Calculated properties

compound & functional & remark & reciprocal of the frozen-ion interface capacitance per unit area [m²/F] & extra SiO₂-equivalent thickness with electronic screening only [Å] \\
\hline
amorphous SiO2 on Si(001), slab 1 of 3 & r²SCAN+rVV10 & an idealized interface; not checked against measurements & 5.8 & 2.0 \\